First-principles data

FeZn6Ga6 in C2/m | DFT-PBEsol (remark: another spin order may be lower) | magnetic moment per formula unit 0.68 μB